LaYCo [P21/m] | r2SCAN | unscreened plasma energy of free electrons: 2.81 eV | least unscreened plasma energy over polarisations: 2.15 eV | lowest plasmon: 10.72 eV | plasmonic quality −ε1/ε2 at 633 nm: 0.01 | sunlight absorbed by an opaque piece: 44 % | daylight through a 10 nm film: 25 %
CrP2 on 4H-SiC(000-1) | r2SCAN | interface energy: 1.81 J/m²
CsLiTe2 [I-42d] | HSE06 | calculated band gap: 0.00 eV
Cs4BaI6 [R-3c] | r2SCAN | bulk modulus: 9 GPa
ZrNiGe [Pnma], elements: metals | r2SCAN | energy of the cheapest swap of two unlike atoms: 2.53 eV
CoPd3Zn4 [P4/mmm] | r2SCAN | states at the Fermi level: 0.27 per eV per atom
Sr2TiGeO6 [Fm-3m] | HSE06+BSE | binding energy of the lowest direct exciton: 0.684 eV | refractive index at 589 nm with excitons: 2.285
Rh2FeGa [Fm-3m] | r2SCAN | colour CIELAB (L*): 79 | colour CIELAB (a*): 0.00 | colour CIELAB (b*): -3 | colour CIELAB (C*): 3